DFT results

* Ca3Al2O6 (space group I4/mmm): rigid-ion Morse (force field) volume of the conventional unit cell 252.4 Å³, number of atoms in the cell 22
* Co2MnN3 (space group Cc): DFT-r2SCAN volume of the conventional unit cell 240.2 Å³, number of atoms in the cell 24, volume per atom 10.01 Å³
* La4Ga6O15 (space group Ima2): DFT-r2SCAN volume of the conventional unit cell (100 atoms) 1357 Å³
* K2CdGeSeS3 (space group Cm): DFT-PBEsol volume of the conventional unit cell (16 atoms) 393.0 Å³
* CuMg2Mn3O8 (space group Cm): DFT-r2SCAN volume of the conventional unit cell 287.3 Å³, number of atoms in the cell 28, volume per atom 10.26 Å³
* NbVO5 (space group P2_1/m): r2SCAN+D3(BJ) volume of the conventional unit cell (14 atoms) 181.9 Å³
* delafossite CuScO2 (space group R-3m): DFT-r2SCAN volume of the conventional unit cell (hexagonal axes) 152.5 Å³, number of atoms in the cell 12, volume per atom 12.71 Å³
* AlB2-type NbB2 (space group P6/mmm): DFT-r2SCAN volume of the conventional unit cell (3 atoms) 27.70 Å³